DFT results

Cd2ZnTe3 in Cc, holes by r2SCAN + SOC => thermopower S with 1e+18 carriers/cm³ at 900 K 618 uV/K, thermopower S with 1e+19 carriers/cm³ at 900 K 422 uV/K, thermopower S with 1e+20 carriers/cm³ at 900 K 232 uV/K, thermopower S with 1e+21 carriers/cm³ at 900 K 85 uV/K
CuC3N3H4Br in #2, free holes by r2SCAN + SOC (remark: The holes are so heavy that they may hop rather than move in bands, which the calculation assumes) => thermopower S with 1e+18 carriers/cm³ at 900 K 851 uV/K, thermopower S with 1e+19 carriers/cm³ at 900 K 652 uV/K, thermopower S with 1e+20 carriers/cm³ at 900 K 454 uV/K, thermopower S with 1e+21 carriers/cm³ at 900 K 255 uV/K
kappa-gallium(III) oxide, mobile electrons by HSE06 + SOC => thermopower S with 1e+18 carriers/cm³ at 900 K -468 uV/K, thermopower S with 1e+19 carriers/cm³ at 900 K -274 uV/K, thermopower S with 1e+20 carriers/cm³ at 900 K -107 uV/K
AlCdCuS3 in #8, mobile electrons by r2SCAN + SOC => thermopower S with 1e+18 carriers/cm³ at 900 K -441 uV/K, thermopower S with 1e+19 carriers/cm³ at 900 K -252 uV/K, thermopower S with 1e+20 carriers/cm³ at 900 K -98 uV/K
BeZn3Se4 in #215, free holes by r2SCAN + SOC => thermopower S with 1e+18 carriers/cm³ at 900 K 692 uV/K, thermopower S with 1e+19 carriers/cm³ at 900 K 494 uV/K, thermopower S with 1e+20 carriers/cm³ at 900 K 301 uV/K, thermopower S with 1e+21 carriers/cm³ at 900 K 140 uV/K
KNbF6 (potassium hexafluoroniobate) in #132, mobile electrons by HSE06 + SOC (remark: The electrons are so heavy that they may hop rather than move in bands, which the calculation assumes) => thermopower S with 1e+18 carriers/cm³ at 900 K -889 uV/K, thermopower S with 1e+19 carriers/cm³ at 900 K -690 uV/K, thermopower S with 1e+20 carriers/cm³ at 900 K -492 uV/K, thermopower S with 1e+21 carriers/cm³ at 900 K -291 uV/K
RhSbAs in #14, free holes by r2SCAN + SOC (remark: The undoped crystal's own electrons and holes change the coefficient by 10 μV/K or more up to 10¹⁹ per cm³ at 600 K and up to 10²⁰ at 900 K, and the second set's often at heavier doping and lower temperature too. Those values hang on the gap, and on giving electrons and holes the same relaxation time. r2SCAN usually makes a gap too narrow. HSE06 gives these bands a gap of 0.59 eV) => thermopower S with 1e+18 carriers/cm³ at 900 K 50 uV/K, thermopower S with 1e+19 carriers/cm³ at 900 K 129 uV/K, thermopower S with 1e+20 carriers/cm³ at 900 K 293 uV/K, thermopower S with 1e+21 carriers/cm³ at 900 K 140 uV/K
Sn2Sb2Te4S in P-3m1, electrons by HSE06 + SOC => thermopower S with 1e+19 carriers/cm³ at 900 K -160 uV/K, thermopower S with 1e+20 carriers/cm³ at 900 K -208 uV/K
zincblende zinc oxide, free holes by HSE06 + SOC => thermopower S with 1e+18 carriers/cm³ at 900 K 809 uV/K, thermopower S with 1e+19 carriers/cm³ at 900 K 610 uV/K, thermopower S with 1e+20 carriers/cm³ at 900 K 413 uV/K, thermopower S with 1e+21 carriers/cm³ at 900 K 221 uV/K
La4TiO4Se4 in C2/m, holes by r2SCAN + SOC (remark: The undoped crystal's own electrons and holes change the coefficient by 10 μV/K or more up to 10¹⁸ per cm³ at 600 K and up to 10¹⁹ at 900 K, and the second set's often at heavier doping and lower temperature too. Those values, of which some even have their sign reversed, hang on the gap, and on giving electrons and holes the same relaxation time. r2SCAN usually makes a gap too narrow. HSE06 gives these bands a gap of 1.42 eV) => thermopower S with 1e+18 carriers/cm³ at 900 K -172 uV/K, thermopower S with 1e+19 carriers/cm³ at 900 K 253 uV/K, thermopower S with 1e+20 carriers/cm³ at 900 K 343 uV/K, thermopower S with 1e+21 carriers/cm³ at 900 K 153 uV/K
TlH5P2O8 in #15, mobile electrons by HSE06 + SOC => thermopower S with 1e+18 carriers/cm³ at 900 K -754 uV/K, thermopower S with 1e+19 carriers/cm³ at 900 K -556 uV/K, thermopower S with 1e+20 carriers/cm³ at 900 K -357 uV/K, thermopower S with 1e+21 carriers/cm³ at 900 K -159 uV/K
MgZnSe2 in P3m1, electrons by HSE06 + SOC => thermopower S with 1e+18 carriers/cm³ at 900 K -392 uV/K, thermopower S with 1e+19 carriers/cm³ at 900 K -207 uV/K, thermopower S with 1e+20 carriers/cm³ at 900 K -109 uV/K